Simulation summary

Crystal  Symmetry  Case  Theory  Result
tetragonal LuCu4Sc3O4Se4  P4mm  temperature: 600, bands: hse06, doping: 21  r2SCAN's bands fitted to HSE06's (with spin-orbit coupling)  band gap (+) or band overlap (−) of the band structure used, in HSE06 with SOC 2.20 eV
cubic ScNi4Rh  F-43m  -  r2SCAN meta-GGA  Im ε_inter at ħω = 3 eV 14; Im ε_inter at ħω = 5 eV 7.6
L12 TiPt3  -  niobium incorporated on the titanium sublattice (Nb_Ti), substituted fraction x = 1/8  MACE-MPA-0 (machine-learned potential)  substitutional energy 1.3 eV
rhombohedral Zn2BiSbO6  R-3  -  DFT (PBEsol)  K0 140 GPa